Task: estimate the r2SCAN+rVV10 result for Sr2BiI (R-3m).
Answer: E_above_hull 14 meV per atom, cohesive energy Ec 3.44 eV per atom, crystallographic density Dx 5.27 g/cm3 and formation energy per atom including spin-orbit coupling -1.450 eV per atom